- NbZr₂Y₃N₆ in C2/m, no. 12: r²SCAN unit-cell volume 308.9 Å³, number of formula units Z 2
- TaW₃S₄Se₄ in P3m1, no. 156: GFN1-xTB (tight binding) unit-cell volume (12 atoms) 213.0 Å³
- AlBeTi₂ in P4/mmm, no. 123: r²SCAN unit-cell volume (4 atoms) 58.52 Å³
- Cd₂SeTe in P3m1, no. 156: GGA-PBEsol unit-cell volume 124.7 Å³, number of formula units Z 1, volume per atom 31.17 Å³
- YFe2H in C2/m: r²SCAN unit-cell volume (Z = 4) 213.0 Å³
- PbAt₂ in Cmc2₁, no. 36: r2SCAN+rVV10 unit-cell volume (Z = 4) 534.2 Å³, volume per atom 44.52 Å³
- zinc blende CdTe: vdW-DF-cx unit-cell volume 273.9 Å³, number of atoms in the cell 8, volume per atom 34.24 Å³
- PtV₂C in P6₃/mmc, no. 194: r²SCAN unit-cell volume (8 atoms) 93.68 Å³